MgSiO$_3$ perovskite | r2SCAN meta-GGA | unit-cell volume (Z = 4) 162.4 Å³
VH4O2Cl2 [C2/m] | DFT (PBEsol) (remark: not the ground state) | volume of the conventional unit cell (18 atoms) 219.3 Å³
Ga$_2$Hf$_2$Fe [P4/mbm, no. 127] | r2SCAN meta-GGA | cell volume V (Z = 2) 169.7 Å³
SnGe$_2$N$_4$ [P2$_1$/m, no. 11] | r2SCAN meta-GGA | volume of the unit cell (Z = 2) 192.5 Å³
Ge3SbTe5 [P3m1] | r2SCAN+rVV10 | unit cell volume 257.5 Å³ | number of formula units Z 1
rock-salt ScN [Fm-3m] | DFT (PBEsol) | unit cell volume (8 atoms) 89.02 Å³
Mn$_4$PdFe$_4$ [I4/mmm, no. 139] | SevenNet-l3i5 (machine-learned potential) | cell volume V 202.5 Å³ | number of atoms in the cell 18
Sn$_2$Se$_3$Te [P3m1, no. 156] | BEEF-vdW | cell volume V 186.0 Å³ | number of formula units Z 1
Zn$_3$CdO$_4$ [Amm2, no. 38] | SevenNet-l3i5+D3(BJ) (machine-learned potential) | cell volume V 211.3 Å³ | number of formula units Z 2 | volume per atom 13.20 Å³
ZnCd$_4$Se$_5$ [I$\bar{4}$m2, no. 119] | r2SCAN meta-GGA | cell volume V 550.7 Å³ | number of formula units Z 2 | volume per atom 27.54 Å³
TaSbS$_5$ [I4mm, no. 107] | DFT (PBEsol) (remark: doubtful) | unit-cell volume (Z = 2) 457.7 Å³
LuInS2 [R-3m] | r2SCAN+rVV10 | unit cell volume (hexagonal axes, 12 atoms) 289.3 Å³
AuBa$_2$N [R$\bar{3}$m, no. 166] | HSE06 hybrid DFT | unit cell volume (hexagonal axes) 343.3 Å³ | number of atoms in the cell 12
FePt [R-3m] | SevenNet-l3i5 (machine-learned potential) | unit-cell volume (hexagonal axes, 6 atoms) 85.91 Å³
TlCuHfSe3 [Cmcm] | r2SCANh | unit cell volume 573.6 Å³ | number of formula units Z 4 | volume per atom 23.90 Å³
zinc blende InP [F$\bar{4}$3m, no. 216] | MACE-MPA-0 (machine-learned potential) | cell volume 213.8 Å³ | number of formula units Z 4
KLiSbH [P4/nmm] | r2SCAN+rVV10 | conventional cell volume (8 atoms) 194.8 Å³
L10 FeNi | DFT-LDA | unit-cell volume 20.63 Å³ | number of atoms in the cell 2
AuCu2Sn [Ama2] | DFT (PBE) | volume of the conventional unit cell (Z = 4) 266.4 Å³
Pb$_2$IrCa [Cmcm, no. 63] | r2SCAN meta-GGA | cell volume V (16 atoms) 388.2 Å³
Na$_2$S [Pnma, no. 62] | r2SCAN+rVV10 | volume of the conventional unit cell 249.7 Å³ | number of atoms in the cell 12
Ta$_2$MgSi$_2$ [P4/mbm, no. 127] | r2SCAN meta-GGA | conventional cell volume 158.0 Å³ | number of atoms in the cell 10
CsAuBr₂ [I4/mcm] | r2SCAN+rVV10 | unit cell volume (16 atoms) 587.4 Å³
Ru$_5$W [P$\bar{6}$2m, no. 189] | r2SCAN+rVV10 | cell volume 82.58 Å³ | number of atoms in the cell 6 | volume per atom 13.76 Å³
Sn$_2$HgZnTl$_4$S$_8$ [P2, no. 3] | DFT (PBEsol) | volume of the unit cell (16 atoms) 420.2 Å³ | volume per atom 26.26 Å³
ZrSrO$_3$ [Pnma, no. 62] | DFT (PBE) | cell volume V (20 atoms) 282.6 Å³
orthorhombic Sr$_2$Si [Pnma, no. 62] | r2SCAN meta-GGA | unit cell volume (12 atoms) 400.6 Å³
NaCl-type CdSe | DFT-LDA | conventional cell volume (Z = 4) 173.7 Å³
Cd3Mg3S2Se4 [P3m1] | r2SCAN meta-GGA | cell volume 316.3 Å³ | number of formula units Z 1 | volume per atom 26.36 Å³
Ni$_7$Ta$_8$B$_6$ [P$\bar{6}$, no. 174] | r2SCAN meta-GGA | cell volume V (Z = 1) 255.2 Å³ | volume per atom 12.15 Å³
ZnSrF$_4$ [I4$_1$/a, no. 88] | SevenNet-l3i5 (machine-learned potential) | cell volume V 363.6 Å³ | number of atoms in the cell 24
In2TeSe [Cm] | PET-MAD-S 1.6+D3(BJ) (machine-learned potential) | volume of the unit cell 776.0 Å³ | number of formula units Z 6